DFT results

| Compound | Symmetry | Theory | Result | measured |
|---|---|---|---|---|
| FeSc3Si3 | #12 | DFT (r2SCAN) | largest atomic moment 1.72 μB; magnetisation 0.00 T; size of the spin polarisation at Fermi level 0.00 %; lead of parallel spins over the best other order -78 meV per magnetic atom | - |
| CrO2 | C2/m | r2SCAN+U | formation energy -2.02 eV/atom | CrO2 (P42/mnm): formation enthalpy -140.9 kcal/mol (298 K) |
| In8As7P | #216 | r2SCAN+rVV10 with HSE06 band edges | p type limit above valence band -0.54 eV; n type limit below conduction band -1.15 eV | - |
| Rh2La2MgLiSi4 | #21 | DFT (r2SCAN) | formation energy -0.77 eV/atom | - |
| Ca3PBr3 | #221 | DFT (PBEsol) | static dielectric constant 11.4 | - |
| Sn2CaSr2 | #12 | DFT (r2SCAN) | volume 35.7 Å³/atom | - |
| BiInO3(100) [Pna21]/Ca3WO6(010) [P21/c] | - | r2SCAN+rVV10 with HSE06 band edges | valence offset (film less substrate) 1.01 eV | - |
| V4SrNa2O12 | #125 | DFT (r2SCAN) | static dielectric constant 7.8 | - |